DFT results

Within MACE-MPA-0+D3(BJ) (machine-learned potential), CaAs2O6 in P-31m, trigonal is found to have a unit-cell volume (Z = 1) of 105.3 Å³. Bi2O2Se (bismuth oxyselenide) in I4/mmm, tetragonal was studied in DFT-HSE06, where its conventional cell volume equals 183.9 Å³ and its number of formula units Z equals 2. CaZrMn4Si4 in P4/mmm, tetragonal was studied in DFT-r2SCAN, where its volume of the conventional unit cell equals 153.0 Å³ and its number of atoms in the cell equals 10. NiO (nickelous oxide) in P63/mmc, hexagonal was studied in DFT-PBE, where its cell volume equals 37.15 Å³, its number of formula units Z equals 2 and its volume per atom equals 9.288 Å³.